First-principles data

Compound & Space group & Theory & Result \\
\hline
ScCrIr$_4$Ga$_2$ & P4/mmm, No. 123 & DFT-r2SCAN & Cr spin moment magnitude (with SOC) 2.45 Bohr magnetons \\
RaYbAgSe3 & Cmcm & r²SCAN+rVV10 & Yb spin moment magnitude (with SOC) 0.50 Bohr magnetons \\
Hf$_4$CoCu & P4/mmm, No. 123 & DFT-r2SCAN & Co spin moment magnitude (with SOC) 1.45 Bohr magnetons; net spin magnetisation including spin-orbit coupling 1.14 μB per formula unit \\
K$_2$AgSn$_3$S$_8$ & R3m, No. 160 & r²SCAN+rVV10 & Ag spin moment magnitude (with SOC) 0.25 Bohr magnetons \\
Co$_3$MnTe$_4$ & P-43m, No. 215 & DFT-r2SCAN & Co spin moment magnitude (with SOC) 2.20 Bohr magnetons; Mn spin moment magnitude (with SOC) 3.92 Bohr magnetons \\
ScTaGe & I4/mmm, No. 139 & DFT-r2SCAN & Sc spin moment magnitude (with SOC) 0.19 Bohr magnetons \\
Ba$_2$AcUO$_6$ & P2$_1$/c, No. 14 & r²SCAN+U & U spin moment magnitude (with SOC) 0.84 Bohr magnetons; net spin magnetisation including spin-orbit coupling 0.95 μB per formula unit \\
CeAmV$_2$O$_8$ & I-4m2, No. 119 & r²SCAN+U & Ce spin moment magnitude (with SOC) 0.86 Bohr magnetons; Am spin moment magnitude (with SOC) 5.31 Bohr magnetons; net spin magnetisation including spin-orbit coupling 6.82 μB per formula unit \\
Ba3AmTa2O9 & P-3m1 & DFT-r2SCAN & Am spin moment magnitude (with SOC) 5.50 Bohr magnetons; net spin magnetisation including spin-orbit coupling 6.81 μB per formula unit \\
CsMnPuF6 & P312 & r²SCAN+U & Mn spin moment magnitude (with SOC) 4.26 Bohr magnetons; Pu spin moment magnitude (with SOC) 4.22 Bohr magnetons; net spin magnetisation including spin-orbit coupling 0.14 μB per formula unit \\
AlMoSbO$_6$ & P-31c, No. 163 & DFT-r2SCAN & Mo spin moment magnitude (with SOC) 1.12 Bohr magnetons \\
SrCuPuSe$_3$ & Cmcm, No. 63 & r²SCAN+rVV10 & Pu spin moment magnitude (with SOC) 4.60 Bohr magnetons; net spin magnetisation including spin-orbit coupling 4.84 μB per formula unit \\
Ta$_2$VMn & P4/mmm, No. 123 & DFT-r2SCAN & V spin moment magnitude (with SOC) 0.93 Bohr magnetons \\
HfTiMnFe & P4mm, No. 99 & DFT-r2SCAN & Hf spin moment magnitude (with SOC) 0.45 Bohr magnetons; Ti spin moment magnitude (with SOC) 0.94 Bohr magnetons; Mn spin moment magnitude (with SOC) 3.20 Bohr magnetons; Fe spin moment magnitude (with SOC) 1.87 Bohr magnetons; net spin magnetisation including spin-orbit coupling 2.75 μB per formula unit \\
Sr$_2$AcCoO$_5$ & I4/mcm, No. 140 & r²SCAN+U & Co spin moment magnitude (with SOC) 2.75 Bohr magnetons \\